First-principles data

[DFT-HSE06] InCdVBr6 (No. 149) (remark: another spin order may be lower): net moment per formula unit = 2.07 μB
[DFT-PBEsol] MoRu2Co3 (No. 156) (remark: another spin order may be lower): net moment per formula unit = 3.08 μB
[DFT-r2SCAN] Hf2HgS (R-3m): net moment per formula unit = 0.00 μB
[DFT-r2SCAN] full-Heusler MnCo2Al: net moment per formula unit = 4.15 μB
[DFT-r2SCAN] Na3NiCo2O6 (No. 12) (remark: the magnetic order is undecided): net moment per formula unit = 0.00 μB
[r²SCAN+rVV10] InGeTe (P-3m1): net moment per formula unit = 0.00 μB
[DFT-r2SCAN] Ag2HfO3 (Cm): net moment per formula unit = 0.00 μB
[DFT-HSE06] NbCo6Al5 (No. 65) (remark: other calculations of this phase find no net moment): net moment per formula unit = 4.31 μB
[DFT-r2SCAN] Zr3InB (No. 221): net moment per formula unit = 0.00 μB
[DFT-PBEsol] Co3Pt3Ni2 (No. 71): net moment per formula unit = 8.11 μB
[r²SCAN+rVV10] Rb2CN2 (No. 71): net moment per formula unit = 0.00 μB
[DFT-r2SCAN] TlBiMoO5 (No. 2): net moment per formula unit = 0.00 μB
[DFT-r2SCAN] Ta4V2Ni3Si3 (No. 38) (remark: the magnetic order is undecided): net moment per formula unit = 1.03 μB
[DFT-r2SCAN] K2Cu2HfTe4 (No. 21): net moment per formula unit = 0.00 μB
[DFT-HSE06] LiNbO3-type ZnSnO3: net moment per formula unit = 0.00 μB
[r²SCAN+U] Ba2V3O9 (No. 4): net moment per formula unit = 0.00 μB
[BEEF-vdW] AuNi4 (No. 71) (remark: another spin order may be lower): net moment per formula unit = 2.21 μB
[BEEF-vdW] Fe5Pt2Ni5 (No. 12) (remark: another spin order may be lower): net moment per formula unit = 17.31 μB
[HSE03] Li5RuO4 (C2/m) (remark: other calculations of this phase find no net moment): net moment per formula unit = 3.0 μB
[DFT-r2SCAN] CaRhIn2 (No. 63): net moment per formula unit = 0.00 μB
[DFT-r2SCAN] Hf7Ir2N6 (No. 166): net moment per formula unit = 0.00 μB
[LDA+SOC] Mn2CuCoSe4 (No. 111) (remark: doubtful; another spin order may be lower): net moment per formula unit = 5.95 μB
[r²SCAN+rVV10] MgTe (No. 166): net moment per formula unit = 0.00 μB
[DFT-r2SCAN] Mn3Ag2Cu5 (No. 123) (remark: another spin order may be lower): net moment per formula unit = 11.57 μB